First-principles data

Crystal & Space group & System & Method & Result \\
\hline
MoAl & Fd-3m & (001) surface, 4.6 Å film & PBEsol+DMFT & γ 8.828 mJ/(mol K²) \\
Al4 Ca1 La1 Rh2 & Amm2 & - & DFT-r2SCAN & energy above the convex hull 6 meV per atom; cohesive energy E$_{c}$ 4.69 eV atom⁻¹; N(E$_{F}$) 0.40 per eV per atom; bare Sommerfeld coefficient 7.60 mJ/(mol K²); mass density 5.08 g/cm3 \\
Cr2 Ni1 S4(001) surface & C2/m & 5.1 Å film & PBEsol+DMFT & γ 27.832 mJ/(mol K²) \\
Nb1 Pd1 Ta1 & P4/nmm & - & PBEsol+DMFT & γ 5.478 mJ/(mol K²) \\
CaRuGa & P4/nmm & - & DFT-r2SCAN & energy above the convex hull 2 meV per atom; cohesive energy E$_{c}$ 4.13 eV atom⁻¹; N(E$_{F}$) 0.53 per eV per atom; bare Sommerfeld coefficient 3.75 mJ/(mol K²); mass density 5.45 g/cm3 \\
Sc6Fe2Ag & Immm & - & DFT-r2SCAN & energy above the convex hull 67 meV per atom; cohesive energy E$_{c}$ 4.09 eV atom⁻¹; N(E$_{F}$) 1.05 per eV per atom; bare Sommerfeld coefficient 22.23 mJ/(mol K²); mass density 4.42 g/cm3 \\
RhIrB2 & P-6m2 & - & r2SCAN, quasi-harmonic to first order, at constant pressure, with the electrons' part, if any & C$_{P}$ (r²SCAN, T = 300 K) 82.0 J/(mol K) \\
Ga1 La1 Mg2 & Cmcm & - & DFT-r2SCAN & energy above the convex hull 48 meV per atom; cohesive energy E$_{c}$ 2.92 eV atom⁻¹; N(E$_{F}$) 0.26 per eV per atom; bare Sommerfeld coefficient 2.48 mJ/(mol K²); mass density 4.33 g/cm3 \\
Al5 Co4 Mn1 & P4/mmm & - & DFT-r2SCAN & C$_{V}$ at 50 K 17 J/(mol K); C$_{V}$ at 100 K 87 J/(mol K); C$_{V}$ at 200 K 181 J/(mol K); C$_{V}$ at 298 K 214 J/(mol K); C$_{V}$ at 600 K 240 J/(mol K); C$_{V}$ at 1000 K 246 J/(mol K) \\
C1 Cr1 V1 & P2$_{1}$2$_{1}$2 & - & DFT-r2SCAN & energy above the convex hull 128 meV per atom; cohesive energy E$_{c}$ 5.53 eV atom⁻¹; N(E$_{F}$) 0.59 per eV per atom; bare Sommerfeld coefficient 4.17 mJ/(mol K²); mass density 6.21 g/cm3 \\
Ni1 Pt5(10$\bar{1}$0) surface & P$\bar{6}$2m & 12.2 Å film & PBEsol+DMFT & γ 34.518 mJ/(mol K²) \\
Ba2 Ni1 Sb2 & Ibam & - & r2SCAN+rVV10 & energy above the convex hull 121 meV per atom; cohesive energy E$_{c}$ 3.86 eV atom⁻¹; N(E$_{F}$) 0.85 per eV per atom; bare Sommerfeld coefficient 10.05 mJ/(mol K²); mass density 5.72 g/cm3; SOC-corrected formation energy -0.873 eV atom⁻¹ \\
Al1 Cu1 Pt2 & Pmmm & - & DFT-PBEsol & frequency of the lowest Γ-point optical mode (negative values denote imaginary frequencies) 88.70 cm-1; directionally averaged linear coefficient of thermal expansion (CTE) at 300 K 9.734 10⁻⁶/K; Grüneisen parameter at 300 K 2.248; molar heat capacity at constant pressure and 300 K 95.76 J/(mol K); absolute entropy at 298.15 K 134.96 J/(mol K) \\
Sc2 Se3 & P2$_{1}$/m & - & r2SCAN+rVV10 & C$_{V}$ at 50 K 35.5 J/(mol K); C$_{V}$ at 100 K 78.5 J/(mol K); C$_{V}$ at 200 K 109.0 J/(mol K); C$_{V}$ at 298 K 117.0 J/(mol K); C$_{V}$ at 600 K 123.0 J/(mol K); C$_{V}$ at 1000 K 124.0 J/(mol K) \\
Y3Co5B2 & P4/mbm & - & DFT-r2SCAN & energy above the convex hull 134 meV per atom; cohesive energy E$_{c}$ 5.04 eV atom⁻¹; N(E$_{F}$) 0.42 per eV per atom; bare Sommerfeld coefficient 9.9 mJ/(mol K²); mass density 6.93 g/cm3 \\
N5 Ti4 & I4/m & - & r2SCAN, harmonic & upper bound over lower bound of the lowest forbidden phonon frequency range (DFT-r2SCAN, 1 if there is none) 1; zero-point energy E$_{ZP}$ from r2SCAN phonons 75.7 meV per atom; DFT (r2SCAN) vibrational entropy at T = 298 K 136.8 J/(mol K) \\
Co2B2O5 & P-1 & - & r2SCAN+U & C$_{V}$ at 50 K 17.1 J/(mol K); C$_{V}$ at 100 K 56.7 J/(mol K); C$_{V}$ at 200 K 110.7 J/(mol K); C$_{V}$ at 298 K 142.2 J/(mol K); C$_{V}$ at 600 K 189.9 J/(mol K); C$_{V}$ at 1000 K 209.7 J/(mol K) \\
Ag2 F8 Ni1 Rh1 & P2/m & - & DFT-r2SCAN & energy above the convex hull 34 meV per atom; cohesive energy E$_{c}$ 3.59 eV atom⁻¹; N(E$_{F}$) 0.19 per eV per atom; bare Sommerfeld coefficient 5.3 mJ/(mol K²); mass density 5.31 g/cm3 \\
MoNiRh2 & Pmmn & - & DFT-r2SCAN & energy above the convex hull 0.0 meV per atom; cohesive energy E$_{c}$ 5.50 eV atom⁻¹; N(E$_{F}$) 0.71 per eV per atom; bare Sommerfeld coefficient 6.72 mJ/(mol K²); mass density 11.27 g/cm3 \\
Al1 C1 Cr1 V1 & P$\bar{3}$m1 & - & DFT-r2SCAN & energy above the convex hull 75 meV per atom; cohesive energy E$_{c}$ 5.19 eV atom⁻¹; N(E$_{F}$) 0.66 per eV per atom; bare Sommerfeld coefficient 6.24 mJ/(mol K²); mass density 5.08 g/cm3 \\
K2 Te2 Zn1 & Ibam & - & r2SCAN+rVV10, harmonic & highest phonon frequency calculated with r2SCAN 195 cm-1; DFT (r2SCAN) vibrational entropy at T = 298 K 226.0 J/(mol K); r²SCAN minimum phonon frequency (negative if imaginary, otherwise set to 0) 0 cm-1; RMS displacement of Te along one axis at 0 K (r2SCAN) 0.0451 angstrom; average vibrational frequency of Te (r2SCAN) 87 cm-1; tellurium mean force constant ⟨F⟩ calculated with r2SCAN 70 N/m \\
Co5 Ni1 Te12 & C2/m & - & r2SCAN+rVV10 & energy above the convex hull 25 meV per atom; cohesive energy E$_{c}$ 3.51 eV atom⁻¹; N(E$_{F}$) 0.40 per eV per atom; bare Sommerfeld coefficient 16.9 mJ/(mol K²); mass density 7.53 g/cm3; SOC-corrected formation energy -0.177 eV atom⁻¹ \\
Al2 S2 Se2 Sr1 & Cccm & - & r2SCAN+rVV10 & vibrational contribution to the entropy at 50 K 23.8 J/(mol K); vibrational contribution to the entropy at 100 K 72.1 J/(mol K); vibrational contribution to the entropy at 200 K 153.3 J/(mol K); vibrational contribution to the entropy at 298 K 212.1 J/(mol K); vibrational contribution to the entropy at 600 K 326.2 J/(mol K); vibrational contribution to the entropy at 1000 K 413.7 J/(mol K) \\
WC-type MoN & P$\bar{6}$m2 & - & PBEsol+DMFT & γ 3.032 mJ/(mol K²) \\